DFT results

| Formula | Symmetry | System | Theory | Calculated VBM–CBM gap [eV] | experiment |
|---|---|---|---|---|---|
| intermetallic La2Pt4ZnAg3 | C222 | - | optB86b-vdW | 0.00 | - |
| (110)-oriented intermetallic Ba4Mg5La surface | P4/mmm | 8.9 Å thick layer | r2SCAN+SOC | 0.00 | - |
| ordered SrSe0.25S0.75 | Pm-3m | - | HSE06 hybrid DFT | 3.36 | - |
| clausthalite (lead monoselenide) | - | sheared by +4.5% between the [110] and [001] axes | LC-ωPBE | 3.89 | unstrained PbSe (Fm-3m): band gap 0.28 eV (direct) |